First-principles data

According to DFT (r2SCAN), Mg6IrAg5 in Immm, No. 71 has a permittivity at 633 nm (ε1) of -12 and a permittivity at 633 nm (ε2) of 12.
At the DFT (r2SCAN) level, K2LaBiO4 in P2/m shows a mean electron mass of 0.64 m_e.
According to rev-vdW-DF2, Cs3AuBr2 in I4/mmm, No. 139 has a hole mass (harmonic mean over directions) of 0.902 m_e, a shear modulus (Hill average) of 5.53 GPa, a Young's modulus (Hill average) of 14.26 GPa, an elastic constant C11 of 18.51 GPa and an elastic constant C12 of 13.45 GPa.
According to r²SCAN+U, Na2Co(SeO4)2·2H2O in P-1, No. 2 has a Neel temperature of 1.5 K, a mean field temperature of 6.6 K, a Curie Weiss temperature of -6.7 K, a magnon bandwidth of 1.2 meV, a fastest magnon speed of 0.95 km/s and a slowest magnon speed of 0.06 km/s.